Calculated properties

According to a learned potential, Reuss's bound at 300 K, on a structure that the potential relaxed and DFT didn't, Zn$_{2}$CoMn$_{9}$N$_{12}$ (space group Fmmm) has a Reuss bulk modulus at 300 K from a machine-learning interatomic potential of 191.1 GPa.